Computed values

orthorhombic DyPtGe [#62] by PBEsol, harmonic => ω_max (PBEsol phonons) 233 cm^-1, most negative phonon frequency (PBEsol, 0 if no imaginary modes) 0 cm^-1, softest optical mode frequency at q = 0 in GGA-PBEsol (negative if unstable) 72 cm^-1, average Ge vibrational frequency (PBEsol) 173 cm^-1, PBEsol rms displacement of Ge along one axis at 298 K 0.079 Å, PBEsol rms displacement of Ge along one axis at 0 K 0.0398 Å
tetragonal Tm₂MgGe₂ [#127] by PBEsol, harmonic => ω_max (PBEsol phonons) 266 cm^-1, most negative phonon frequency (PBEsol, 0 if no imaginary modes) 0 cm^-1, softest optical mode frequency at q = 0 in GGA-PBEsol (negative if unstable) 76 cm^-1, average Ge vibrational frequency (PBEsol) 163 cm^-1, PBEsol rms displacement of Ge along one axis at 298 K 0.075 Å, PBEsol rms displacement of Ge along one axis at 0 K 0.0398 Å
rhombohedral CoGeF₆ [#148] by PBEsol, harmonic => ω_max (PBEsol phonons) 647 cm^-1, most negative phonon frequency (PBEsol, 0 if no imaginary modes) 0 cm^-1, softest optical mode frequency at q = 0 in GGA-PBEsol (negative if unstable) 123 cm^-1
trigonal Li₃NdSb₂ [#164] by PBEsol, harmonic => ω_max (PBEsol phonons) 402 cm^-1, most negative phonon frequency (PBEsol, 0 if no imaginary modes) 0 cm^-1, softest optical mode frequency at q = 0 in GGA-PBEsol (negative if unstable) 92 cm^-1, average Sb vibrational frequency (PBEsol) 103 cm^-1, PBEsol rms displacement of Sb along one axis at 298 K 0.092 Å, PBEsol rms displacement of Sb along one axis at 0 K 0.0391 Å
hexagonal PrPtSb [#186] by PBEsol, harmonic => ω_max (PBEsol phonons) 202 cm^-1, most negative phonon frequency (PBEsol, 0 if no imaginary modes) 0 cm^-1, softest optical mode frequency at q = 0 in GGA-PBEsol (negative if unstable) 62 cm^-1, average Sb vibrational frequency (PBEsol) 137 cm^-1, PBEsol rms displacement of Sb along one axis at 298 K 0.095 Å, PBEsol rms displacement of Sb along one axis at 0 K 0.037 Å
tetragonal TmAu₂ [#139] by PBEsol, harmonic => ω_max (PBEsol phonons) 151 cm^-1, most negative phonon frequency (PBEsol, 0 if no imaginary modes) 0 cm^-1, softest optical mode frequency at q = 0 in GGA-PBEsol (negative if unstable) 85 cm^-1, average Au vibrational frequency (PBEsol) 81 cm^-1, PBEsol rms displacement of Au along one axis at 298 K 0.091 Å, PBEsol rms displacement of Au along one axis at 0 K 0.0344 Å
Li3SmSb2 [P-3m1] by PBEsol, harmonic => ω_max (PBEsol phonons) 408 cm^-1, most negative phonon frequency (PBEsol, 0 if no imaginary modes) 0 cm^-1, softest optical mode frequency at q = 0 in GGA-PBEsol (negative if unstable) 93 cm^-1, average Sb vibrational frequency (PBEsol) 104 cm^-1, PBEsol rms displacement of Sb along one axis at 298 K 0.091 Å, PBEsol rms displacement of Sb along one axis at 0 K 0.0389 Å
Rh2BeH2 [I4/mmm] by PBEsol, harmonic => ω_max (PBEsol phonons) 1191 cm^-1, most negative phonon frequency (PBEsol, 0 if no imaginary modes) 0 cm^-1, softest optical mode frequency at q = 0 in GGA-PBEsol (negative if unstable) 98 cm^-1, average H phonon frequency (PBEsol) 969 cm^-1, PBEsol rms displacement of H along one axis at 298 K 0.144 Å, PBEsol rms displacement of H along one axis at 0 K 0.1341 Å
Ba4N2ClF [R-3m] by PBEsol, harmonic => ω_max (PBEsol phonons) 420 cm^-1, most negative phonon frequency (PBEsol, 0 if no imaginary modes) 0 cm^-1, PBEsol frequency of the lowest zone-center optical mode (imaginary shown as negative) 22 cm^-1, average Ba vibrational frequency (PBEsol) 88 cm^-1, PBEsol rms displacement of Ba along one axis at 298 K 0.111 Å